First-principles data

| formula | space group | functional | states at the Fermi level per eV per atom of its element (Ca 3d) | states at the Fermi level per eV per atom of its element (Rh 4d) | states at the Fermi level per eV per atom of its element (Pd 4d) |
|---|---|---|---|---|---|
| CaRhPd | Imma | r2SCAN meta-GGA | 0.11 | 1.06 | 0.41 |